DFT results

| compound | symmetry | functional | remark | result |
|---|---|---|---|---|
| Ag2ZnCl4 | Fd-3m | r²SCAN+rVV10 | - | net magnetic moment 0.00 μB/formula unit |
| AgGaTe2 | I-42d | r²SCANh | - | magnetic moment 0.00 μB per formula unit |
| SrIrO3 | Cmcm | OFR2 | other calculations of this phase find no net moment | total magnetic moment 0.56 μB/formula unit |
| AcIF2 | R-3m | PBEsol | - | total magnetic moment 0.00 μB per formula unit |